{"compound": "Ho2Ru3Ge5", "space_group": "Ibam, no. 72", "method": "DFT-r2SCAN", "mean Bader atomic volume of holmium [Å^3]": 15.9, "mean Bader atomic volume of ruthenium [Å^3]": 18.9, "mean Bader atomic volume of germanium [Å^3]": 17.0}
{"compound": "tetragonal HfO2(001)/AlN(10-10) heterojunction, coincidence cell 4", "method": "r²SCAN+rVV10 with HSE06 band edges", "valence band offset of HfO2 with respect to AlN [eV]": -1.90, "conduction band offset of HfO2 with respect to AlN [eV]": -1.24}
{"compound": "Ba3GeO4", "space_group": "Pnma, no. 62", "method": "DFT-r2SCAN", "theoretical density [g/cc]": 5.77, "energy above the lowest-energy combination of other phases [meV atom⁻¹]": 66, "cohesive energy [eV/atom]": 5.19}
{"compound": "Bi7Ge6SbO24", "space_group": "R3, no. 146", "method": "DFT-HSE06", "volume per atom [A^3/atom]": 15.7}
{"compound": "ZnMn(SeO4)2", "space_group": "I-4m2, no. 119", "method": "r²SCAN+U", "dE_g/dP [meV/GPa]": -57.8, "calculated change in band gap per unit volumetric strain [eV]": 4.86, "calculated logarithmic volume derivative of the minimum direct bandgap [eV]": 5.01, "log-log slope of magnetic moment versus volume": 0.05, "B [GPa]": 83.9}
{"compound": "YSc3S6", "space_group": "P21/m, no. 11", "system": "T/K = 600", "method": "DFT-r2SCAN", "median speed of heat-carrying phonons along the highest-κ direction [km/s]": 2.2, "τ_median of heat carriers along the axis of largest κ [ps]": 1.8}
{"compound": "KCr3S5", "space_group": "C2/m, no. 12", "method": "DFT-r2SCAN", "volume per atom [A^3/atom]": 19.2}
{"compound": "BiMgMnO6", "space_group": "P-1", "method": "DFT-r2SCAN", "stiffness matrix element C24 [GPa]": 19.2, "stiffness matrix element C25 [GPa]": 19.8, "stiffness matrix element C26 [GPa]": -0.2, "stiffness matrix element C34 [GPa]": 6.3, "stiffness matrix element C35 [GPa]": -1.1, "stiffness matrix element C36 [GPa]": 0.5}
{"compound": "Na3MoO3F3", "space_group": "R3, no. 146", "method": "DFT-r2SCAN", "average phonon frequency of the Na atoms [cm-1]": 199, "average phonon frequency of the Mo atoms [cm-1]": 290, "average phonon frequency of the O atoms [cm-1]": 446, "average phonon frequency of the F atoms [cm-1]": 283}
{"compound": "V4Cr3Ni", "space_group": "Pmmm, no. 47", "method": "DFT-r2SCAN", "K0 [GPa]": 146}
{"compound": "BaLaAgO3", "space_group": "P21/m, no. 11", "method": "DFT-r2SCAN", "electron DOS effective mass [m₀]": 1.1, "conduction-band effective DOS at 300 K [cm^-3]": 3e+19, "spacing of the two lowest CBs [eV]": 0.25, "hole mass [m₀]": 2.9, "m*_DOS,h [m₀]": 8.1, "valence-band effective DOS at 300 K [cm^-3]": 5.8e+20}
{"compound": "CaGaO(BO3)", "space_group": "Ccc2", "method": "DFT-r2SCAN", "electron DOS effective mass [m₀]": 0.52, "conduction-band effective DOS at 300 K [cm^-3]": 9.4e+18, "spacing of the two lowest CBs [eV]": 1.85, "hole mass [m₀]": 17, "m*_DOS,h [m₀]": 20, "valence-band effective DOS at 300 K [cm^-3]": 2.3e+21}